Computed values

We ran r²SCAN+rVV10 on RbCa2ScO4 (Cmmm, No. 65) and found that its ρ_calc is 4.05 g cm⁻³, its signed distance to the hull of all other phases (positive above) is 70 meV atom⁻¹ and its cohesive energy per atom is 5.68 eV per atom.
When Ca4PrPd2Cd3 (P4/mmm, No. 123) is calculated with r2SCAN, the ρ_calc is 5.57 g cm⁻³, the signed distance to the hull of all other phases (positive above) is 57 meV atom⁻¹ and the DOS at E_F is 0.64 per eV per atom.
We ran r2SCAN on Fe8Rh11 (I4/mmm, No. 139) and found that its ρ_calc is 10.15 g cm⁻³, its signed distance to the hull of all other phases (positive above) is 35 meV atom⁻¹, its cohesive energy per atom is 5.28 eV per atom and its DOS at E_F is 0.70 per eV per atom.
When antiperovskite Ba3SnO (Pm-3m, No. 221) is calculated with r²SCAN+rVV10, the ρ_calc is 5.65 g cm⁻³, the signed distance to the hull of all other phases (positive above) is -69 meV atom⁻¹, the cohesive energy per atom is 4.27 eV per atom and the DOS at E_F is 0.02 per eV per atom.
We ran r²SCAN+rVV10 on RbAlGe2O6 (Cmcm, No. 63) and found that its ρ_calc is 4.17 g cm⁻³, its signed distance to the hull of all other phases (positive above) is 40 meV atom⁻¹ and its cohesive energy per atom is 5.26 eV per atom.
When dichromium nitride (Pnnm, No. 58) is calculated with PBE, the ρ_calc is 6.72 g cm⁻³, the signed distance to the hull of all other phases (positive above) is 7 meV atom⁻¹, the cohesive energy per atom is 4.89 eV per atom and the DOS at E_F is 0.86 per eV per atom. Experiment gives Cr2N (P-31m) a density of 6.51 g/cm³ (X-ray density). Experiment gives Cr2N (hexagonal, P-31m) a cohesive energy of 4.78 eV per atom (atomization enthalpy at 298 K, thermochemical cycle).
We ran r2SCAN on AgMo6Se8 Chevrel phase and found that its ρ_calc is 6.94 g cm⁻³, its signed distance to the hull of all other phases (positive above) is 41 meV atom⁻¹, its cohesive energy per atom is 4.35 eV per atom and its DOS at E_F is 0.68 per eV per atom.
We ran PBE on CaW2B2 (I4/mmm, No. 139) and found that its ρ_calc is 8.80 g cm⁻³, its cohesive energy per atom is 6.15 eV per atom and its DOS at E_F is 0.37 per eV per atom.
When NaCrSe2 (R-3m, No. 166) is calculated with r2SCAN, the ρ_calc is 4.67 g cm⁻³, the signed distance to the hull of all other phases (positive above) is -95 meV atom⁻¹ and the cohesive energy per atom is 3.51 eV per atom.
We ran r2SCAN on Ca3BeSiN4 (C2) and found that its ρ_calc is 3.26 g cm⁻³, its signed distance to the hull of all other phases (positive above) is 58 meV atom⁻¹ and its cohesive energy per atom is 5.03 eV per atom.
When PtGeTe3 (R3m, No. 160) is calculated with optB86b-vdW, the ρ_calc is 8.28 g cm⁻³, the signed distance to the hull of all other phases (positive above) is 26 meV atom⁻¹ and the DOS at E_F is 0.33 per eV per atom.
We ran r²SCAN+rVV10 on YCuS2 (P21/c, No. 14) and found that its ρ_calc is 4.90 g cm⁻³, its signed distance to the hull of all other phases (positive above) is -22 meV atom⁻¹ and its cohesive energy per atom is 5.28 eV per atom.
We ran r2SCAN on MgBe2Sb2 (P-3m1) and found that its ρ_calc is 4.69 g cm⁻³, its cohesive energy per atom is 2.92 eV per atom and its DOS at E_F is 0.045 per eV per atom.
When KSrTa2O6 (P4/mmm, No. 123) is calculated with r2SCAN, the ρ_calc is 7.53 g cm⁻³, the signed distance to the hull of all other phases (positive above) is 3 meV atom⁻¹, the cohesive energy per atom is 6.64 eV per atom and the DOS at E_F is 0.18 per eV per atom.
We ran r2SCAN on Sr2BiTaO6 (P21/c) and found that its ρ_calc is 7.48 g cm⁻³ and its cohesive energy per atom is 5.86 eV per atom.
We ran r2SCAN on hcp lead (P63/mmc, No. 194) and found that its ρ_calc is 11.12 g cm⁻³, its signed distance to the hull of all other phases (positive above) is 16 meV atom⁻¹, its cohesive energy per atom is 2.80 eV per atom and its DOS at E_F is 0.52 per eV per atom. In experiments on Pb (Fm-3m), the density is 11.35 g/cm³ (rolled) and the cohesive energy is 195.2 kJ/mol (enthalpy of atomisation).
We ran r2SCAN on Th2Mn2Ge2C (P42/nmc, No. 137) and found that its ρ_calc is 8.51 g cm⁻³, its signed distance to the hull of all other phases (positive above) is 214 meV atom⁻¹, its cohesive energy per atom is 5.22 eV per atom and its DOS at E_F is 0.58 per eV per atom.
We ran r²SCAN+rVV10 on Ba3Mn2Cd4Sb6 (P-3m1, No. 164) and found that its ρ_calc is 6.00 g cm⁻³, its signed distance to the hull of all other phases (positive above) is 27 meV atom⁻¹ and its cohesive energy per atom is 3.06 eV per atom.
When hexagonal gadolinium indate is calculated with r2SCAN, the ρ_calc is 7.38 g cm⁻³, the signed distance to the hull of all other phases (positive above) is -5 meV atom⁻¹ and the cohesive energy per atom is 5.78 eV per atom.
When ReO(PO4) (P4/n, No. 85) (spin-paired calculation) is calculated with r2SCAN, the ρ_calc is 6.38 g cm⁻³, the cohesive energy per atom is 5.50 eV per atom and the DOS at E_F is 0.73 per eV per atom.
We ran r²SCAN+U on CrOCl2 (Immm, No. 71) and found that its ρ_calc is 3.08 g cm⁻³, its signed distance to the hull of all other phases (positive above) is 108 meV atom⁻¹ and its DOS at E_F is 0.15 per eV per atom.
When CaPbTeO6 (P42nm, No. 102) is calculated with r2SCAN, the ρ_calc is 6.52 g cm⁻³, the signed distance to the hull of all other phases (positive above) is 47 meV atom⁻¹ and the cohesive energy per atom is 4.27 eV per atom.
When Hf2VNbSi4 (Pmmm, No. 47) is calculated with PBE, the ρ_calc is 7.949 g cm⁻³, the average nearest-neighbor distance is 2.604 Å, the lattice parameter a is 3.686 Å, the b-axis lattice constant is 4.596 Å, the cell parameter along the c axis is 7.561 Å and the average nearest-neighbor distance at the 12-coordinate Nb site is 2.809 Å.
When Bi2MoO6 (I-42m, No. 121) is calculated with r2SCAN, the ρ_calc is 7.19 g cm⁻³, the signed distance to the hull of all other phases (positive above) is 115 meV atom⁻¹ and the cohesive energy per atom is 4.63 eV per atom. As measured, Bi2MoO6 (γ'', orthorhombic, metastable) has a density of 7.85 g/cm³ (X-ray density).